First-principles data

With DFT-r2SCAN, we obtain for MgZnInSn intermetallic in P3m1 an ab-plane ρ × λ of 14.28 10⁻¹⁶ Ω m² and a (ρλ)_c of 10.15 10⁻¹⁶ Ω m².
With DFT-r2SCAN, we obtain for LaYCuZn intermetallic in P4mm an ab-plane ρ × λ of 11.88 10⁻¹⁶ Ω m² and a (ρλ)_c of 17.89 10⁻¹⁶ Ω m².